Simulation summary

crystal	space group	case	method	mean atomic volume [Å^3/atom]
LaCo₆Sn₆	P6/mmm	-	r²SCAN	17
ZnHg₆Te₇	R3m	-	r²SCAN	34
VCu₄ZnAl₂	P4/mmm	-	r²SCAN	13
TiNbPd₂	P4/mmm	-	PBEsol	15
CaPd₅In₂	I4/mmm	-	r²SCAN	17
CaMg₂S₃	P3̄m1	-	OFR2	19
ZrHf2Se4Te2	P3m1	-	rVV10	28
Ca₂Mg₃Pd₂	C2/m	+2% biaxial strain parallel to (001)	HISS	24